| Crystal | Space group | Functional | Volume of the unit cell [Å³] | Number of formula units Z |
|---|---|---|---|---|
| trigonal CsRbLi2Mo2O8 | P3, trigonal | r²SCAN | 261.1 | 1 |